{"compound": "Y3Si5/Si(111) contact, with Ge segregated at the interface", "method": "r²SCAN", "interface energy [J m-2]": 0.20}